Simulation summary

DFT (r2SCAN) predicts that Ba2HoSbO6 (space group Fm-3m) has a position of the strongest infrared absorption band of 614 cm⁻¹, an infrared intensity I<sub>IR</sub> of the strongest IR-active phonon of 3024 km/mol, a total infrared absorption intensity of 8176 km/mol and an ω<sub>LO</sub>,max of 712 cm⁻¹.
DFT (r2SCAN) gives AlLiB<sub>14</sub> (space group Imma, #74) a position of the strongest infrared absorption band of 339 cm⁻¹, an infrared intensity I<sub>IR</sub> of the strongest IR-active phonon of 856 km/mol, a total infrared absorption intensity of 4185 km/mol and an ω<sub>LO</sub>,max of 1065 cm⁻¹.
r²SCAN+rVV10 and HSE06 gives C<sub>12</sub>H<sub>8</sub>Cl<sub>2</sub>MnN<sub>4</sub> (space group P2<sub>1</sub>/c, #14) a position of the strongest infrared absorption band of 188 cm⁻¹, an infrared intensity I<sub>IR</sub> of the strongest IR-active phonon of 225 km/mol, a total infrared absorption intensity of 2137 km/mol and an ω<sub>LO</sub>,max of 3218 cm⁻¹.
DFT (r2SCAN) gives In<sub>2</sub>Zn<sub>5</sub>Ba<sub>3</sub>O<sub>11</sub> (space group F-43m, #216) a position of the strongest infrared absorption band of 346 cm⁻¹, an infrared intensity I<sub>IR</sub> of the strongest IR-active phonon of 4323 km/mol, a total infrared absorption intensity of 12012 km/mol and an ω<sub>LO</sub>,max of 596 cm⁻¹.
DFT (r2SCAN) gives AgYSrS<sub>3</sub> (space group C2/m, #12) a position of the strongest infrared absorption band of 185 cm⁻¹, an infrared intensity I<sub>IR</sub> of the strongest IR-active phonon of 621 km/mol, a total infrared absorption intensity of 2469 km/mol and an ω<sub>LO</sub>,max of 314 cm⁻¹.
r²SCAN+rVV10 and r²SCAN gives orthorhombic PbCsCl<sub>3</sub> (space group Pnma, #62) a position of the strongest infrared absorption band of 111 cm⁻¹, an infrared intensity I<sub>IR</sub> of the strongest IR-active phonon of 289 km/mol, a total infrared absorption intensity of 1308 km/mol and an ω<sub>LO</sub>,max of 221 cm⁻¹.
r²SCAN+U+rVV10 and HSE06 predicts that NH4V3O7 (space group P-1) has a position of the strongest infrared absorption band of 499 cm⁻¹, an infrared intensity I<sub>IR</sub> of the strongest IR-active phonon of 3437 km/mol, a total infrared absorption intensity of 15202 km/mol and an ω<sub>LO</sub>,max of 3463 cm⁻¹.
r²SCAN+U and HSE06 gives ScFeSr<sub>2</sub>O<sub>5</sub> (space group Cmc2<sub>1</sub>, #36) a position of the strongest infrared absorption band of 235 cm⁻¹, an infrared intensity I<sub>IR</sub> of the strongest IR-active phonon of 1343 km/mol, a total infrared absorption intensity of 7188 km/mol and an ω<sub>LO</sub>,max of 694 cm⁻¹.
r²SCAN+U and HSE06 gives Co3MnS4 (space group P-43m) a position of the strongest infrared absorption band of 284 cm⁻¹, an infrared intensity I<sub>IR</sub> of the strongest IR-active phonon of 1213 km/mol, a total infrared absorption intensity of 1496 km/mol and an ω<sub>LO</sub>,max of 360 cm⁻¹.
r²SCAN+rVV10 and r²SCAN predicts that InBi<sub>3</sub>S<sub>6</sub> (space group R3m, #160) has a position of the strongest infrared absorption band of 101 cm⁻¹, an infrared intensity I<sub>IR</sub> of the strongest IR-active phonon of 3039 km/mol, a total infrared absorption intensity of 7018 km/mol and an ω<sub>LO</sub>,max of 279 cm⁻¹.
r²SCAN and PBEsol+U predicts that BiRuO4 (space group Cmcm) has a position of the strongest infrared absorption band of 219 cm⁻¹, an infrared intensity I<sub>IR</sub> of the strongest IR-active phonon of 4445 km/mol, a total infrared absorption intensity of 16726 km/mol and an ω<sub>LO</sub>,max of 840 cm⁻¹.
r²SCAN+rVV10 and r²SCAN predicts that Sn<sub>2</sub>SeS (space group Pmc2<sub>1</sub>, #26) has a position of the strongest infrared absorption band of 130 cm⁻¹, an infrared intensity I<sub>IR</sub> of the strongest IR-active phonon of 500 km/mol, a total infrared absorption intensity of 2247 km/mol and an ω<sub>LO</sub>,max of 279 cm⁻¹.
r²SCAN+rVV10 and r²SCAN gives MgCu<sub>2</sub>SiTe<sub>4</sub> (space group I-42m, #121) a position of the strongest infrared absorption band of 244 cm⁻¹, an infrared intensity I<sub>IR</sub> of the strongest IR-active phonon of 563 km/mol, a total infrared absorption intensity of 1321 km/mol and an ω<sub>LO</sub>,max of 370 cm⁻¹.
r²SCAN+rVV10 and r²SCAN predicts that C<sub>14</sub>H<sub>8</sub>Ag<sub>2</sub>N<sub>8</sub> (space group P-1, #2) has a position of the strongest infrared absorption band of 2209 cm⁻¹, an infrared intensity I<sub>IR</sub> of the strongest IR-active phonon of 5532 km/mol, a total infrared absorption intensity of 9196 km/mol and an ω<sub>LO</sub>,max of 3216 cm⁻¹.
r²SCAN+U and HSE06 predicts that CoSr<sub>2</sub>TeO<sub>6</sub> (space group P-1, #2) has a position of the strongest infrared absorption band of 638 cm⁻¹, an infrared intensity I<sub>IR</sub> of the strongest IR-active phonon of 907 km/mol, a total infrared absorption intensity of 6573 km/mol and an ω<sub>LO</sub>,max of 747 cm⁻¹.
DFT (r2SCAN) gives BeCa<sub>2</sub>Si<sub>2</sub>O<sub>7</sub> (space group P-42<sub>1</sub>m, #113) a position of the strongest infrared absorption band of 456 cm⁻¹, an infrared intensity I<sub>IR</sub> of the strongest IR-active phonon of 1288 km/mol, a total infrared absorption intensity of 8284 km/mol and an ω<sub>LO</sub>,max of 1107 cm⁻¹.
r²SCAN+rVV10 and r²SCAN gives Sr<sub>2</sub>GeSe<sub>2</sub>S<sub>2</sub> (space group P2<sub>1</sub>/m, #11) a position of the strongest infrared absorption band of 296 cm⁻¹, an infrared intensity I<sub>IR</sub> of the strongest IR-active phonon of 276 km/mol, a total infrared absorption intensity of 1658 km/mol and an ω<sub>LO</sub>,max of 416 cm⁻¹.
r²SCAN+rVV10 and r²SCAN gives TlAgTeO3 (space group Iba2) a position of the strongest infrared absorption band of 660 cm⁻¹, an infrared intensity I<sub>IR</sub> of the strongest IR-active phonon of 560 km/mol, a total infrared absorption intensity of 3245 km/mol and an ω<sub>LO</sub>,max of 729 cm⁻¹.
DFT (r2SCAN) predicts that SnZrMg<sub>2</sub>O<sub>6</sub> (space group R3, #146) has a position of the strongest infrared absorption band of 416 cm⁻¹, an infrared intensity I<sub>IR</sub> of the strongest IR-active phonon of 1709 km/mol, a total infrared absorption intensity of 8744 km/mol and an ω<sub>LO</sub>,max of 745 cm⁻¹.
r²SCAN+rVV10 and r²SCAN gives GaAgP<sub>2</sub>S<sub>6</sub> (space group C2, #5) a position of the strongest infrared absorption band of 553 cm⁻¹, an infrared intensity I<sub>IR</sub> of the strongest IR-active phonon of 779 km/mol, a total infrared absorption intensity of 3438 km/mol and an ω<sub>LO</sub>,max of 582 cm⁻¹.
r²SCAN and HSE06 gives MgRhF6 (space group P312) a position of the strongest infrared absorption band of 560 cm⁻¹, an infrared intensity I<sub>IR</sub> of the strongest IR-active phonon of 1050 km/mol, a total infrared absorption intensity of 2574 km/mol and an ω<sub>LO</sub>,max of 684 cm⁻¹.
r²SCAN+U and HSE06 predicts that Cs2NaMnF6 (space group C2/m) has a position of the strongest infrared absorption band of 535 cm⁻¹, an infrared intensity I<sub>IR</sub> of the strongest IR-active phonon of 455 km/mol, a total infrared absorption intensity of 1985 km/mol and an ω<sub>LO</sub>,max of 592 cm⁻¹.